Computed values

Calculations on Dy3CrO6 in R-3 with harmonic phonons (r²SCAN+U, with PBEsol+U's Born charges) yield a softest zone-centre optic mode frequency (r²SCAN+U, negative when imaginary) of 93 cm^-1, a highest Γ-point phonon frequency without LO-TO splitting (r2SCAN+U) of 638 cm^-1, a minimum phonon frequency over cell-doubling q-points calculated with r2SCAN+U (negative values indicate imaginary modes) of 62 cm^-1, a largest imaginary phonon frequency (r2SCAN+U, reported as negative, 0 if none) of 0 cm^-1, a highest r2SCAN+U phonon frequency of 653 cm^-1 and a centroid of the r2SCAN+U phonon DOS of 332 cm^-1.